Calculated properties

NaSrSn<sub>2</sub> [No. 63] by HSE06 -> calculated band gap 0.00 eV
Sr<sub>12</sub>Co<sub>5</sub>FeGa<sub>6</sub>As<sub>6</sub>O<sub>18</sub> [No. 21], double counting: following, bands: r2scan, kelvin: 600 by r2SCAN+DMFT at 600 K -> magnetic ions' share of the states at the poorer edge of the gap by DMFT, taken as 0 if there is no gap or a wide band sets it 0.00 %
Pb<sub>0.5</sub>Y<sub>0.5</sub>Te [No. 225], substitutionally disordered alloy by r2SCAN+rVV10 (remark: The cell didn't keep the structure that is given, since its atoms moved up to 2.0 Å from their sites, so its values are those of a distorted form) -> volume 33.9 Å³/atom
Rb<sub>2</sub>LiVSe<sub>4</sub> [No. 70] by HSE06 -> calculated least direct gap 2.07 eV, calculated band gap with spin-orbit coupling 2.06 eV
La<sub>2</sub>CdZnBi<sub>2</sub>O<sub>2</sub> [No. 115] by PBEsol (remark: doubtful: the gap is so narrow that the bands may be inverted) -> hole mass (harmonic mean over directions) 0.185 m_e
3R-NbS<sub>2</sub> by rVV10 -> lowest optical phonon at the zone centre (negative if imaginary) 202.8 cm⁻¹
K2SO4 [Pnma] by HSEsol -> isotropic shear modulus 16.1 GPa, isotropic Young's modulus 41.4 GPa, isotropic Poisson's ratio 0.286, elastic constant C11 59.1 GPa, elastic constant C12 22.0 GPa, elastic constant C13 20.4 GPa; vs expt.: shear modulus = 17.4 GPa, Young's modulus = 44.1 GPa, Poisson's ratio = 0.27
Li<sub>4</sub>AmSb<sub>2</sub> [No. 166] by r2SCAN -> site moments (Am) 6.71 μB, site moments (Sb) -0.05 μB
Sc6AlAs2 [P-62m] by r2SCAN -> resistivity times mean free path along worst axis 53.6 ×10⁻¹⁶ Ω m², spin polarisation of current -20 %
CuSeCl [Cmce] by HSE06 -> sizes of the largest moments within atomic spheres (Cu) 0.33 μB, sizes of the largest moments within atomic spheres (Se) 0.17 μB
Pd<sub>2</sub>SbTe<sub>6</sub> [No. 148] by r2SCAN+rVV10 -> volume 26.4 Å³/atom
Ba<sub>3</sub>In<sub>4</sub>O<sub>9</sub> [No. 155], free holes by HSE06 + SOC -> Seebeck coefficient at 900 K (doping 1e+18 per cm³) 836 μV/K, Seebeck coefficient at 900 K (doping 1e+19 per cm³) 637 μV/K, Seebeck coefficient at 900 K (doping 1e+20 per cm³) 439 μV/K, Seebeck coefficient at 900 K (doping 1e+21 per cm³) 240 μV/K